According to derived from the RPA on the spins' coupling (on r2SCAN+U's orbitals), Fe4SiCl12F4 (F-43m) has a ΔE_RPA = E(FM) − E(lowest antiparallel order) of 83 meV per magnetic atom.

According to derived from the RPA on the spins' coupling (on r2SCAN+U's orbitals), CaIrF6 (R-3) (remark: too small to rank the orders) has a ΔE_RPA = E(FM) − E(lowest antiparallel order) of 0.0 meV per magnetic atom.